DFT results

- Hg7Se2Te5 [R3m]: DFT-r2SCAN (remark: without LO-TO splitting) highest zone-center phonon frequency 161 cm-1
- In3Al2AsSb4 [R3m, no. 160], at 0.5 GPa: DFT-PBEsol (remark: without LO-TO splitting) highest zone-center phonon frequency 347 cm-1
- MgAu2F8 [C2/m]: r²SCAN+rVV10 (remark: without LO-TO splitting) highest zone-center phonon frequency 616 cm-1
- Mn2CoAl [F-43m, no. 216], -0.5% uniaxial strain along [001]: DFT-r2SCAN (remark: without LO-TO splitting) highest zone-center phonon frequency 338 cm-1
- Ti5Pb [Cmmm, no. 65]: DFT-PBEsol (remark: without LO-TO splitting) highest zone-center phonon frequency 276 cm-1
- CsBiS2 [R3m, no. 160]: DFT (LDA) (remark: without LO-TO splitting) highest zone-center phonon frequency 255 cm-1
- SrMg2Ag2 [I4/mmm]: DFT-r2SCAN (remark: without LO-TO splitting) highest zone-center phonon frequency 248 cm-1
- CaGa2Sb2O7 [R32, no. 155]: DFT-r2SCAN (remark: without LO-TO splitting) highest zone-center phonon frequency 874 cm-1
- Cs4MoS4 [P-43m, no. 215]: DFT-PBEsol (remark: without LO-TO splitting) highest zone-center phonon frequency 362 cm-1
- PdNi2AgSn2 [Cmmm, no. 65]: DFT-PBEsol (remark: without LO-TO splitting) highest zone-center phonon frequency 249 cm-1
- CuNO3 [R-3c]: SevenNet-l3i5 (machine-learned potential) (remark: without LO-TO splitting) highest zone-center phonon frequency 1161 cm-1
- Nb2ZrTiS4Se4 [C2/m, no. 12]: rVV10 (remark: without LO-TO splitting) highest zone-center phonon frequency 334 cm-1
- Li2Nb2Se3S [P3m1, no. 156], +3% uniaxial strain along [11-20]: PET-OMAD-S+D3(BJ) (machine-learned potential) (remark: without LO-TO splitting) highest zone-center phonon frequency 408 cm-1
- ZrTiS4 [P2/m, no. 10]: r²SCAN+rVV10 (remark: without LO-TO splitting) highest zone-center phonon frequency 352 cm-1
- WCr2 [Fd-3m, no. 227]: DFT-r2SCAN (remark: without LO-TO splitting) highest zone-center phonon frequency 437 cm-1
- CaCo2SiSb [I4mm, no. 107]: DFT-PBEsol (remark: without LO-TO splitting) highest zone-center phonon frequency 395 cm-1